Calculated properties

Calculations on Cs2PdAs2 [Cmcm] with DFT (r2SCAN) yield a shear modulus of 9 GPa and a Young's modulus of 24 GPa.

With r2SCAN+U, we obtain for VZr₉O₂₀ [P1, triclinic] a shear modulus of 56.7 GPa, a Young's modulus of 150 GPa, a Poisson ratio of 0.33, a density of 5.69 g/cm³, a hydrostatic bulk modulus of 125 GPa and a universal anisotropy index of 5.3.

With DFT (r2SCAN), we obtain for PtRhNiTi [Pmmm, orthorhombic] a shear modulus of 127 GPa, a Young's modulus of 323 GPa, a Poisson ratio of 0.27, a density of 12.4 g/cm³, a hydrostatic bulk modulus of 238 GPa and a universal anisotropy index of 0.38.

Calculations on MnMg₅S₆ [C2/m, monoclinic] with DFT (r2SCAN) yield a shear modulus of 55.5 GPa, a Young's modulus of 135 GPa, a Poisson ratio of 0.22, a density of 2.90 g/cm³, a hydrostatic bulk modulus of 80.7 GPa and a universal anisotropy index of 0.01.